Calculated properties

Task: estimate the r2SCAN result for Ba2Pt3Si5 in Ibam, #72.
Answer: Ba 5p electron count per atom (filled states) 6.0, occupied Ba 5p band centre relative to E_F -12.93 eV, Pt 5d electron count per atom (filled states) 9.0, occupied Pt 5d band centre relative to E_F -3.93 eV, Si 3p electron count per atom (filled states) 3.0 and occupied Si 3p band centre relative to E_F -3.64 eV

Q: What does HSE06+SOC give for ZnTe0.375Se0.625/Mg0.5625Hg0.4375Se, coherently strained to (001)-oriented Mg0.5625Hg0.4375Se?
A: The conduction-band offset (second layer minus the first layer) is -0.796 eV, the valence-band offset (first layer minus the second layer) is 0.689 eV, the calculated bandgap of the first layer is 1.680 eV and the calculated bandgap of the second layer is 1.573 eV.

Q: What does r2SCAN give for a substitutional tellurium impurity at the selenium site (site 3 of 4) in NbSn4S6Se4 in P3m1, #156 (1 in 12) (remark: doubtful: it includes the strain energy of another functional's geometry)?
A: The substitution energy E_sub is 0.77 eV.

Q: What does PET-MAD-S 1.6 (machine-learned potential) give for Pt5Pd in Cmmm, #65 (+4.5% shear strain between [001] and [100])?
A: The min. optical phonon freq. at Γ (imag. as negative) is 91.92 cm^-1.

Q: What does r²SCAN+rVV10 with HSE06 band edges give for Ca vacancy in BaCaZnP2 in Cmc21 (remark: further charges may be stable)?
A: The (0/2+) defect level above the top of the valence band is 0.10 eV, the (0/2+) defect level below the bottom of the conduction band is 1.10 eV, the (2-/0) defect level above the top of the valence band is 0.24 eV and the (2-/0) defect level below the bottom of the conduction band is 0.95 eV.

Q: What does r²SCAN+rVV10 give for cubic KBr(100) on a cubic Mg3NF3(100) substrate?
A: The work of separation is 0.319 J/m^2, the shortest interatomic distance across the interface is 2.71 Å and the interface dipole potential step ΔV is 0.115 eV.

Q: What does r²SCAN+rVV10 with HSE06 band edges give for chalcopyrite CuAlTe2(110) on top of orthorhombic SnS(100)?
A: The conduction-band offset (film minus the substrate) is 0.71 eV.

Task: estimate the r2SCAN result for CrPd5Au2 in I4/mmm.
Answer: Cr 3d electron count per atom (filled states) 4.8, occupied Cr 3d band centre relative to E_F -1.64 eV, Pd 4d electron count per atom (filled states) 9.4, occupied Pd 4d band centre relative to E_F -2.40 eV, Au 5d electron count per atom (filled states) 9.7 and occupied Au 5d band centre relative to E_F -4.28 eV